compound; space group; method; remark; volume of the conventional unit cell (12 atoms) [Å³]; volume per atom [Å³]
Cs1 In1 Se1; #12; PET-OMat-S (machine-learned potential); doubtful: it relaxed to a cell whose proportions differ from the given one's by over 8%; 517.8; 43.15